Calculated properties

* Li4CoF7 [Imm2]: r2SCAN+U avg. spin mag. moment per Co (own + induced) 4 Bohr magnetons
* C7H9NO [Pc, no. 7]: r2SCAN+rVV10 theoretical minimum direct band gap 3.96 eV
* CaMg9Al3 [C2/m, no. 12]: DFT (r2SCAN) absorption cross section per unit volume of a small sphere in water from 400 to 700 nm 8.2 μm²/μm³, absorption cross section per unit volume of a small sphere in water from 700 to 1350 nm 2.1 μm²/μm³
* Suzuki phase Na6CdCl8: DFT (r2SCAN) electron effective mass mn* (density of states) 0.52 mₑ, Nc at 300 K 9.4e+18 cm⁻³, E_CB2 − E_CB1 1.68 eV, hole mass 3.8 mₑ, hole density-of-states effective mass 12 mₑ, effective density of states in the valence band at 300 K 1e+21 cm⁻³